r2SCAN meta-GGA gives LuGa2 (space group P6/mmm) a total magnetic moment per atom of 0.00 μ_B/atom. HSEsol predicts that KSbS2 (space group C2/c) has a total magnetic moment per atom of 0.00 μ_B/atom. r2SCAN meta-GGA gives orthorhombic perovskite HoTiO3 (remark: 4f moments left out) a total magnetic moment per atom of 0.20 μ_B/atom. r2SCAN meta-GGA gives barium iridium oxide (BaIr2O6) (space group P-31m) a total magnetic moment per atom of 0.00 μ_B/atom. r²SCANh predicts that lanthanum silver oxide (LaAgO2) (space group P63/mmc) has a total magnetic moment per atom of 0.00 μ_B/atom. r2SCAN meta-GGA gives lithium calcium borate (space group P-1) a total magnetic moment per atom of 0.00 μ_B/atom. r²SCAN+rVV10 gives thallium lutetium vanadium oxide (Tl3LuV2O8) (space group P-3m1) a total magnetic moment per atom of 0.00 μ_B/atom. HSE06+D3 gives YSBr (space group Pmmn) a total magnetic moment per atom of 0.00 μ_B/atom.